SrLaBr5 (space group P21/c) by r2SCAN meta-GGA -> Debye mean of the sound speeds 1.85 km/s, highest sound speed in any direction 3.47 km/s, lowest sound speed in any direction 1.22 km/s, acoustic impedance of a polycrystal 14.8 MRayl, least lattice thermal conductivity at 300 K by Cahill's model 0.35 W/(m K)
monoclinic lithium uranate (space group C2/m) by r2SCAN meta-GGA -> Debye mean of the sound speeds 2.63 km/s, highest sound speed in any direction 7.12 km/s, lowest sound speed in any direction 1.60 km/s, acoustic impedance of a polycrystal 26.3 MRayl, least lattice thermal conductivity at 300 K by Cahill's model 0.89 W/(m K)
tetragonal CsBrF (space group I4/mmm) by r2SCAN meta-GGA -> Debye mean of the sound speeds 1.50 km/s, highest sound speed in any direction 3.67 km/s, lowest sound speed in any direction 1.07 km/s, acoustic impedance of a polycrystal 11.3 MRayl, least lattice thermal conductivity at 300 K by Cahill's model 0.30 W/(m K)
orthorhombic TiNiP (space group Pnma) by r2SCAN+rVV10 (remark: metallic, and in good metals electrons carry most of the heat) -> Debye mean of the sound speeds 4.65 km/s, highest sound speed in any direction 7.85 km/s, lowest sound speed in any direction 3.86 km/s, acoustic impedance of a polycrystal 47.0 MRayl, least lattice thermal conductivity at 300 K by Cahill's model 1.31 W/(m K)